Computed values

hybrid DFT (HSE06) run on Na2Tl2Cl7 (C2/m) finished: sizes of the largest moments within atomic spheres (Tl) = 0.11 μB
hybrid DFT (HSE06) run on DyCrO3 (dysprosium chromite) (Pnma) (remark: 4f moments left out) finished: sizes of the largest moments within atomic spheres (Cr) = 2.41 μB; vs measured: ordered moment 2.8 μB (orthorhombic perovskite, for Cr, neutron diffraction)
hybrid DFT (HSE06) run on Na5Ni6O12 (P1) finished: sizes of the largest moments within atomic spheres (Ni) = 0.89 μB, sizes of the largest moments within atomic spheres (O) = 0.14 μB
hybrid DFT (HSE06) run on Cs2RbRuF6 (Fm-3m) finished: sizes of the largest moments within atomic spheres (Ru) = 0.66 μB